DFT results

formula & space group & method & refractive index at long wavelengths & electronic permittivity & refractive index at 589 nm & birefringence at long wavelengths & birefringence at 589 nm & Abbe number \\
\hline
monoclinic RbNa$_{2}$ScCl$_{6}$ & C2 & r2SCAN+rVV10 shifted to the HSE06 gap & 1.58 & 2.51 & 1.61 & 0.004 & 0.005 & 38 \\